First-principles data

[r²SCAN+rVV10] CsBiHgCl6 [#149]: electron effective mass = 1.30 m_e
[r2SCAN] Mg2GeO4 [#70]: electron effective mass = 0.35 m_e
[r²SCAN+rVV10] KAgBaCl4 [#11]: electron effective mass = 0.50 m_e
[r²SCAN+U] olivine MgCoSiO4: electron effective mass = 9.40 m_e
[PBEsol] ordered Sr3Al2As0.5P3.5 [#1]: electron effective mass = 0.72 m_e
[r²SCAN+rVV10] Cs2NpI4Cl2 [#12]: electron effective mass = 20.00 m_e